Computed values

crystal, space group, case, method, remark, result
tetragonal Al4N3P, No. 121, -, LDA, -, hole mass (harmonic mean over directions) 0.762 m_e
ZnGa2PoTe3, Cm, -, LDA, doubtful: the gap is so narrow that the bands may be inverted, hole mass (harmonic mean over directions) 0.224 m_e
Ag6BiPS6, R3, -, rSCAN, -, hole mass (harmonic mean over directions) 0.642 m_e
tetragonal boron antimonide, No. 136, "[110], [001] shear strain component = +3.6%", TASK, -, hole mass (harmonic mean over directions) 0.242 m_e
orthorhombic CdZnTe2, No. 33, -, PBEsol, -, hole mass (harmonic mean over directions) 0.199 m_e
C11H13ClN2O, P-1, +1% uniaxial strain along [100], r2SCAN+D3(BJ), doubtful, hole mass (harmonic mean over directions) 5.362 m_e
monoclinic Ga2SeTe2, No. 9, -, TASK, -, hole mass (harmonic mean over directions) 0.540 m_e
monoclinic ScTeBr, No. 12, -, LDA, -, hole mass (harmonic mean over directions) 0.450 m_e
rhombohedral SrCdNBr, No. 166, -, r2SCAN+D3(BJ), -, hole mass (harmonic mean over directions) 0.743 m_e
ZrSi3C4, P-4m2, -, r²SCAN, doubtful, hole mass (harmonic mean over directions) 0.717 m_e
ScGaN2, P3m1, at 3 GPa, GLLB-SC, -, hole mass (harmonic mean over directions) 2.798 m_e
rhombohedral RbScIn2I6, No. 146, -, PBEsol, -, hole mass (harmonic mean over directions) 0.723 m_e; shear modulus (Hill average) 2.15 GPa; Young's modulus (Hill average) 6.11 GPa; elastic constant C11 16.53 GPa; elastic constant C12 14.51 GPa
In3GaAl2As6, Cm, -1.2% biaxial strain in the (001) plane, PBEsol, -, "hole mass (harmonic mean over directions) 0.085 m_e; median energy of the optical transitions 3.524 eV; energy relative to the unstrained cell 2.679 meV/atom; mean in-plane stress, positive in tension -1.335 GPa"
hexagonal lutetium trifluoride, No. 194, -, WC, -, hole mass (harmonic mean over directions) 2.333 m_e
hexagonal ScAuO2, No. 194, "+1% biaxial strain in (0001), no Poisson relaxation", AM05, -, hole mass (harmonic mean over directions) 0.671 m_e
trigonal Rb2LaAgI6, No. 164, -, optB88-vdW, -, hole mass (harmonic mean over directions) 1.029 m_e
monoclinic MgCdHg2Te4, No. 8, -, r²SCAN, -, hole mass (harmonic mean over directions) 0.121 m_e
NaAuS2, P4/mbm, -, BEEF-vdW, -, hole mass (harmonic mean over directions) 1.044 m_e; elastic constant C11 35.02 GPa; elastic constant C12 29.17 GPa; elastic constant C13 12.02 GPa; elastic constant C33 114.5 GPa
rhombohedral BaVF6, No. 148, -, r²SCAN, doubtful, hole mass (harmonic mean over directions) 8.422 m_e
Ba4SrPbCa2Se6S2, P1, -, PBEsol, doubtful, hole mass (harmonic mean over directions) 0.693 m_e
MgZn3Se2Te2, Amm2, -, vdW-DF3-opt1, -, hole mass (harmonic mean over directions) 0.226 m_e
tetragonal Mg4GeSe5, No. 87, -, HSEsol, -, hole mass (harmonic mean over directions) 0.202 m_e
YAgSSe, P21, at 6 GPa, r²SCAN, -, hole mass (harmonic mean over directions) 0.499 m_e
trigonal HgZrF6, No. 163, -, GLLB-SC, doubtful, hole mass (harmonic mean over directions) 2.812 m_e
hexagonal lithium persulfide, No. 194, -, TPSS, -, hole mass (harmonic mean over directions) 0.915 m_e
hexagonal Te2Se, No. 186, "under uniaxial strain of +3% in the [0001] direction, other dimensions fixed", r2SCAN+D3(BJ), doubtful, hole mass (harmonic mean over directions) 0.359 m_e
hexagonal CsIF2, No. 194, -, vdW-DF3-opt1, -, hole mass (harmonic mean over directions) 1.774 m_e
hexagonal KInO2, No. 194, -, optPBE-vdW, doubtful, hole mass (harmonic mean over directions) 1.862 m_e
tetragonal OsIn3, No. 136, -, N12, -, hole mass (harmonic mean over directions) 0.385 m_e
orthorhombic BaNa2GeSSe3, No. 36, -, r²SCAN, -, hole mass (harmonic mean over directions) 1.107 m_e; energy relative to the Cm order -2.610 meV/atom
rhombohedral AuScS2, No. 166, -, PBEsol, -, hole mass (harmonic mean over directions) 0.387 m_e; shear modulus (Hill average) 17.49 GPa; Young's modulus (Hill average) 48.46 GPa; elastic constant C11 78.66 GPa; elastic constant C12 35.01 GPa
tetragonal GaB4P4Sb, No. 82, -, r²SCAN, -, hole mass (harmonic mean over directions) 0.337 m_e; shear modulus (Hill average) 119.8 GPa; Young's modulus (Hill average) 277.3 GPa; elastic constant C11 275.2 GPa; elastic constant C12 53.67 GPa